Computed values

crystal  symmetry  method  result
Ni$_3$Be$_2$Si  P-3m1  r²SCAN+rVV10  shear modulus μ 77 GPa; modulus of elasticity 206 GPa
RuRh4Ga5  P4/mmm  HSE06  compression modulus 216 GPa